Crystal, Space group, Method, Result
F6TcZn, P-31c, r2SCAN shifted to the HSE06 gap, n_∞ 1.63; high-frequency relative permittivity 2.65; index of refraction at 589 nm 1.65; long-wavelength Δn 0.019; birefringence (λ = 589 nm) 0.020; Abbe number (ν_d) 47
Mg3NP, P21/m, r2SCAN shifted to the HSE06 gap, n_∞ 2.41; high-frequency relative permittivity 5.79; index of refraction at 589 nm 2.61; long-wavelength Δn 0.086; birefringence (λ = 589 nm) 0.103; threshold energy for direct absorption of 1 per micrometer 2.46 eV